DFT results

We ran r2SCAN meta-GGA on the Ca-Ru-Zn compound Ca2RuZn6 in P-3m1, #164 and found that its lightness (L*) is 84, its a* value is 1, its CIE 1976 b* coordinate is 0.00 and its chroma (C*_ab) is 1.